[MN12-L] orthorhombic BCr2, under uniaxial strain of +4.5% in the [100] direction (remark: doubtful: the average over energy may be far from the value at the Fermi level itself, and can even change the other way): density of states within about 0.4 eV of the Fermi level = 0.718 states/eV per atom
[LDA] Sc2HfTl in P4/mmm: density of states within about 0.4 eV of the Fermi level = 1.058 states/eV per atom
[HSE06] ordered Mg0.75Zn0.25Pt in #12, In atom occupying a Mg lattice site (In_Mg) (next to 8 Pt and 4 Zn), 1 of 12 replaced (remark: doubtful): density of states within about 0.4 eV of the Fermi level = 0.201 states/eV per atom
[HSE12s] Sc6SbSe5 in C2/m: density of states within about 0.4 eV of the Fermi level = 0.459 states/eV per atom
[PBEsol] AsB2InP2 in #156, Sb atom occupying an As lattice site (Sb_As), 1 of 4 replaced: density of states within about 0.4 eV of the Fermi level = 0.203 states/eV per atom
[optB88-vdW] La2Rh3ZnSi4 in P-4m2, Co substituting for Rh (5-fold site), 1 in 12: density of states within about 0.4 eV of the Fermi level = 0.615 states/eV per atom
[HSE06] Nb5BGe3 in P63/mcm: density of states within about 0.4 eV of the Fermi level = 0.379 states/eV per atom
[OFR2] Ag4LaSn in #216: density of states within about 0.4 eV of the Fermi level = 0.504 states/eV per atom
[PBEsol] Sc4Y in #12, neutral Sc antisite on the Y site (Sc_Y), cell size N_atoms = 30: density of states within about 0.4 eV of the Fermi level = 1.763 states/eV per atom
[HSE06] CuRh2Sc4Zn in #166, neutral Sc vacancy (V_Sc) (8-fold site), cell size N_atoms = 32: density of states within about 0.4 eV of the Fermi level = 0.517 states/eV per atom
[PBEsol] Co3Hf8Ni in #123, (001) in-plane biaxial strain of +1.5%: density of states within about 0.4 eV of the Fermi level = 1.030 states/eV per atom, spin polarisation near the Fermi level = -9.29 %, largest spin moment on one atom = 0.550 μB, energy relative to the unstrained cell = 5.161 meV/atom, mean in-plane stress, positive in tension = 3.303 GPa
[TASK] La4AlSn3 in Pmm2: density of states within about 0.4 eV of the Fermi level = 0.684 states/eV per atom
[v2-sregTM] Nb6WIr in Amm2, Sn substituting for Nb (site 2 of 4), 8.33% Sn: density of states within about 0.4 eV of the Fermi level = 0.760 states/eV per atom
[HSE03] ordered BaSn0.75Ge2.25 in #8, under uniaxial strain of +0.8% in the [001] direction: density of states within about 0.4 eV of the Fermi level = 0.366 states/eV per atom
[PBEsol] Fe13Ge3 in Pm-3m: density of states within about 0.4 eV of the Fermi level = 0.974 states/eV per atom, spin polarisation near the Fermi level = -1.05 %, largest spin moment on one atom = 2.477 μB
[r2SCAN] LaO12Si2Y4 in #12: density of states within about 0.4 eV of the Fermi level = 0.571 states/eV per atom, highest zone-centre vibration of the computed cell = 730.9 cm⁻¹